DFT results

We ran MS1 on neutral Mg on the Ba site (Mg_Ba) in AuMgBa (No. 157) (27-atom cell, from the pure elements) (remark: doubtful: it includes the strain energy of another functional's geometry) and found that its formation enthalpy is 0.53 eV.

We ran r2SCAN+rVV10 on a neutral Te vacancy (V_Te) in Cu3SbTe4 (No. 121) (Te-rich) and found that its formation enthalpy is 1.33 eV.